{"compound": "B2 CoGa", "space_group": "#221", "method": "PBEsol+DMFT", "electronic specific heat coefficient Cel/T [mJ/(mol K²)]": 3.718}
{"compound": "tetragonal Ti-Ta compound TiTa8", "space_group": "#139", "method": "PBEsol+DMFT at 600 K with a fixed double counting", "DMFT magnetic-ion character of the band-edge states (lesser of the two edge values, 0 if there is no gap or a broad band defines it) [%]": 0.00, "electronic heat capacity coefficient by DMFT [mJ/(mol K²)]": 34.2}
{"compound": "Mg2NiAg", "space_group": "Fm-3m", "system": "on the lattice of Mg2PtAg", "method": "PBEsol+DMFT", "electronic specific heat coefficient Cel/T [mJ/(mol K²)]": 4.936}
{"compound": "monoclinic Ag-Au compound Ag4Au3", "space_group": "#12", "method": "r²SCAN", "E_above_hull [meV/atom]": 54, "cohesive energy per atom [eV per atom]": 3.13, "density of states at the Fermi energy [per eV per atom]": 0.24, "bare linear specific-heat coefficient γb [mJ/(mol K²)]": 4.06, "density [g/cc]": 13.63, "formation energy E_f calculated with spin–orbit coupling (SOC) [eV per atom]": -0.018}
{"compound": "Hf4TiTa", "space_group": "Amm2", "method": "PBEsol+DMFT", "electronic specific heat coefficient Cel/T [mJ/(mol K²)]": 26.244}
{"compound": "silicon boron calcium oxynitride glass (Si0.7B0.23Ca0.07O1.343N0.315)", "method": "r2SCAN+rVV10", "remark": "a learned potential made the glass; the cells have voids", "phonon contribution to the entropy at 300 K [k_B per atom]": 1.60, "zero-point energy per atom [meV/atom]": 109}
{"compound": "MoMgZn2", "space_group": "P4/mmm", "method": "PBEsol+DMFT", "electronic specific heat coefficient Cel/T [mJ/(mol K²)]": 5.180}
{"compound": "orthorhombic magnesium chromium hydride Mg3CrH7", "space_group": "#63", "method": "r²SCAN", "E_above_hull [meV/atom]": 44, "cohesive energy per atom [eV per atom]": 2.45, "density of states at the Fermi energy [per eV per atom]": 0.05, "bare linear specific-heat coefficient γb [mJ/(mol K²)]": 1.3, "density [g/cc]": 2.17}